crystal	symmetry	theory	result
Mn4Fe3Sb3	P-3m1	r²SCAN+rVV10	net magnetic moment 22.62 μB per formula unit
CsMgH3	P6_3/mmc	r²SCANh	total spin moment 0.00 μB per formula unit
LuCu2InO4	P-6m2	r2SCAN	total spin moment 0.00 μB per formula unit
RaN4	Pnma	r2SCAN	total spin moment 0.00 μB per formula unit